Ba₂AgBi (#225); r2SCAN shifted to the HSE06 gap+SOC; refractive index at long wavelengths 5.14; electronic permittivity 26.4; refractive index at 589 nm 3.56; onset of direct absorption at 1 per μm 0.71 eV; calculated onset above band gap 0.48 eV; onset of direct absorption at 10 per μm 0.73 eV
Cs₂PtTe₂S (#1); HSE; calculated band gap 1.8 eV
Cs₃CuBr₅ (#97); r2SCAN+U+rVV10; energy above hull 17 meV/atom; density 4.21 g/cm³
Ni₅Al (#65), -3% [001] uniaxial strain; r²SCAN; net magnetic moment 0.4 μB per atom
orthorhombic MgSiN₂, biaxially strained by +1.6% in the (001) plane; MS0; energy relative to the unstrained cell 6.409 meV/atom; mean in-plane stress, positive in tension 6.406 GPa
MnHfF6 (R-3), on the lattice of MnTiF6; GGA-PBEsol; net magnetic moment 0.6 μB per atom
Ra₄La₂RuSbO₁₂ (#166); r²SCAN; field gradient Vzz (La) -0.176 ×10²¹ V/m²; field gradient's asymmetry (La) 0.85; quadrupole coupling size (La) 0.876 MHz; highest NQR line (La) 0.173 MHz; field gradient Vzz (Ru) 0.159 ×10²¹ V/m²; field gradient's asymmetry (Ru) 0.36
Sc₂FePt₉ (#123); r²SCAN; calculated band gap with spin-orbit coupling 0.00 eV